Computed values

CoPdPt6Ni6 [Cm] by EAM (force field) => lowest Γ-point phonon frequency excluding acoustic modes (imaginary reported as negative) 35.17 1/cm
polar orthorhombic HfO2 [Pca2_1], -3% (001) biaxial strain by DFT (PBEsol) => lowest Γ-point phonon frequency excluding acoustic modes (imaginary reported as negative) 125.8 1/cm, directionally averaged lattice thermal conductivity κ_L at 300 K 14.32 W m-1 K-1, average lattice thermal conductivity of the isotopically pure crystal at 300 K 14.38 W m-1 K-1 [expt.: unstrained HfO2 (phase not stated): thermal conductivity 1.67 W/(m K) (311 K)]